discandium trisulfide in #164, sheet, 1 layer; r2SCAN+D3(BJ); surface ionisation energy 7.4 eV
gadolinium molybdenum oxide (Gd2MoO6) in #15, (010) surface plane, 2 O termination above 2 O, 2 O and 3 Gd, from the bulk band edges; HSE06; surface ionisation energy 7.7 eV
Al3O3N(001) surface in #62, a half-occupied layer of Al2O4 termination above Al, from the bulk band edges; r2SCAN; surface ionisation energy 8.2 eV
SiSTe in P21/c, sheet, 1 layer; LDA; surface ionisation energy 5.9 eV
sodium lanthanum selenide (NaLaSe2) in #166, (11-20) surface plane, 13.0 Å film; LDA; surface ionisation energy 4.7 eV
ordered Ga0.75Al0.25N(11-1) surface in #8, Ga2N2 termination above GaAlN2, from the bulk band edges; HSE06; surface ionisation energy 6.4 eV
rankinite (tricalcium disilicate), (10-1) surface plane, O termination above O, Ca and SiO, from the bulk band edges; HSE06; surface ionisation energy 7.6 eV
strontium scandium aluminum oxide (Sr6Sc2Al4O15) in #5, (201) surface plane, O (out of SrAlO) termination above SrO, SrAl (out of SrAlO) and O, from the bulk band edges; r2SCAN; surface ionisation energy 6.3 eV
MgTi4O8 in F-43m, (001) surface, 4.2 Å film; HISS; surface ionisation energy 3.0 eV
KSnC2O4F(100) surface in #14, Sn termination above O, from the bulk band edges; HSE06; surface ionisation energy 6.2 eV
Ga2Ge2O7(110) surface in #12, 2 O termination above Ga, from the bulk band edges; HSE06; surface ionisation energy 9.4 eV
Cu2InGaTe4 in I-4, (101) surface, ending in Te over Ga, from the bulk band edges; HSE06; surface ionisation energy 5.2 eV
copper tungsten oxide (Cu2WO5) in #12, (40-1) surface plane, O (out of 5 O) termination above CuW0.5 (out of Cu4W2), 1.5 O (out of 5 O), 3.5 O (out of 5 O), Cu3W1.5 (out of Cu4W2), 4 O (out of 5 O) and 5 O, from the bulk band edges; r2SCAN; surface ionisation energy 6.5 eV
SrH2F4(110) surface in #70; r2SCAN; surface ionisation energy 9.6 eV
KNiGa2(PO4)3·2H2O(20-1) surface in #15, O termination above O, O and O, from the bulk band edges; HSE06; surface ionisation energy 8.7 eV
ordered Mg0.8Zn0.2O(201) surface in #12, a half-occupied layer of Zn termination above O, from the bulk band edges; r2SCAN; surface ionisation energy 5.3 eV
YAg3Te3 in R-3, (2-1-16) surface, ending in Ag2Te2 over AgTe, from the bulk band edges; r2SCAN+rVV10; surface ionisation energy 5.1 eV
lead cadmium sulfide (Pb2CdS3) in #71, (001) surface plane, 18.2 Å film; LDA; surface ionisation energy 4.5 eV
titanium tin oxide (TiSnO3) in #11, (111) surface plane, Sn (out of SnO) termination above O, O, O (out of SnO) and Ti, from the bulk band edges; HSE06; surface ionisation energy 5.6 eV
alpha-aluminum orthoarsenate(10-10) surface, a half-occupied layer of AlAs termination above 2 O, from the bulk band edges; r2SCAN; surface ionisation energy 8.5 eV
AlGa2AuAs2Te2(001) surface in #115; r2SCAN+rVV10; surface ionisation energy 5.2 eV
CaFe2O4-type La2BaO4(100) surface, a half-occupied layer of Ba termination above O, from the bulk band edges; HSE06; surface ionisation energy 4.3 eV
ordered CdTe0.875Se0.125(110) surface in #216, a half-occupied layer of Cd4Te4 termination above Cd4Te3Se, from the bulk band edges; r2SCAN+rVV10; surface ionisation energy 5.7 eV